DFT results

[r2SCAN meta-GGA] intermetallic Sr3PdAg3 (C2/m): E_hull = 32 meV per atom, cohesive energy (E_coh) = 2.94 eV/atom, density of states at the Fermi energy = 0.42 per eV per atom, Sommerfeld constant without mass enhancement = 6.86 mJ/(mol K²), density = 5.71 g/cm³
[r2SCAN meta-GGA] intermetallic Mg2ZnSn (P4/mmm): E_hull = 132 meV per atom, cohesive energy (E_coh) = 2.11 eV/atom, density of states at the Fermi energy = 0.31 per eV per atom, Sommerfeld constant without mass enhancement = 2.92 mJ/(mol K²), density = 4.78 g/cm³, formation enthalpy with spin-orbit coupling = -0.076 eV/atom